First-principles data

Crystal; Symmetry; Case; Functional; Remark; Result
SrLaGaO4; I4mm; Mg on La's site; r²SCAN with HSE06 band edges; further charges may be stable; "0–0 transition energy for electron capture starting from charge state 0 3.20 eV; Franck–Condon shift for electron capture at charge 0 0.98 eV; mean phonon energy of the q → q − 1 electron-capture transition with q = 0 45 meV; Huang–Rhys factor S (lower bound, electron capture, q = 0) 22.1; classical barrier height Eb for radiationless electron capture at defect charge 0 1.25 eV; peak emission energy Eem for electron capture at charge 0 (if radiative) 2.22 eV"
MgBeH4; Cmcm; -; HSE06; -; calculated band gap 4.1 eV
α-quartz SiO2; -; C_O-Zr_Si associate; PBE0; C_O–Zr_Si(-2) has rearranged away from the named sites; pairing energy for C_O^{2-} + Zr_Si^{0} ⇌ (C_O-Zr_Si)^{2-} (positive means attraction) 1.26 eV
BaNiF6; R-3m; -; r²SCAN+U; -; calculated band gap 2.7 eV
PtAgBi2 (10-10) surface; P-3m1; -; r²SCAN+rVV10; -; WF 4.2 eV
Zr2TiN; Immm; -; optB88-vdW; -; "electronic DOS in a window of about ±0.2 eV centered on the Fermi energy 0.819 states/eV per atom; mean Fermi velocity ⟨vF⟩ 2.797 10⁵ m/s"
HfTi2Ni2Pd2As4; Pm; -; r²SCAN+SOC; The undoped crystal's own electrons and holes change the coefficient by 10 μV/K or more up to 10²⁰ per cm³ at 300 K, up to 10²¹ at 600 K and up to 10²¹ at 900 K, and the second set's often at heavier doping and lower temperature too. Those values, of which some even have their sign reversed, hang on the overlap, and on giving electrons and holes the same relaxation time. r2SCAN can close a real gap. HSE06 gives these bands no gap; "σ/τ (undoped, best-conducting axis, 300 K) 19 ×10¹⁸ per Ω m s; σ/τ (undoped, best-conducting axis, 600 K) 27 ×10¹⁸ per Ω m s; σ/τ (undoped, best-conducting axis, 900 K) 35 ×10¹⁸ per Ω m s; σ/τ (no doping, second principal direction, T = 300 K) 9.1 ×10¹⁸ per Ω m s; σ/τ (no doping, second principal direction, T = 600 K) 15 ×10¹⁸ per Ω m s; σ/τ (no doping, second principal direction, T = 900 K) 19 ×10¹⁸ per Ω m s"
GeO2; Pna21; -; r²SCAN; signs depend on the cell's orientation; "d33 (SHG) 2.09 pm/V; d32 (SHG) -1.07 pm/V; d31 (SHG) -0.87 pm/V"
NaLi2Zr3Rh3Sn3; Imm2; -; HSE06; -; calculated band gap 1.7 eV
Sr2N2Cl; C2/c; -; PBEsol; -; frequency of the lowest Γ-point optical mode (negative values denote imaginary frequencies) 78.04 1/cm
Rb2LiDyCl6; P21/c; -; r²SCAN+rVV10; -; average volume per atom 27 Å^3/atom
LaIrAs; I41md; -2% (100) biaxial strain; PET-MAD-S 1.6 (machine-learned potential); -; average volume per atom 22 Å^3/atom
tetragonal GeAs; -; -; r²SCAN; -; "C11 193 GPa; C12 42.1 GPa; C13 17.5 GPa; C33 128 GPa; C44 20.3 GPa; C66 66.3 GPa"
AlP(111)A [F-43m] grown on GaAs(111)B [F-43m], lattice match 3; -; -; r²SCAN+rVV10 with dielectric-dependent hybrid r²SCAN band edges; not checked against measurements; hole barrier from AlP into GaAs -1.36 eV
Pd2Ge (112) surface; I4/mmm; -; r²SCAN; -; WF 4.7 eV
TiV2O4; Fd-3m; T = 300 K; r²SCAN+U; -; "third-order force as a percentage of the second-order force for classical thermal displacements 17; 4ph percentage of the scattering rate of heat-carrying modes 6; percentage contribution of tunneling to thermal conductivity 2"